{"compound": "baddeleyite-type HfO2", "system": "pair made of a tin dopant on a hafnium site and a fluorine dopant on an oxygen site", "method": "DFT-HSE06", "total spin moment for q = +1 [μ_B]": 0, "total spin moment for q = -1 [μ_B]": 0}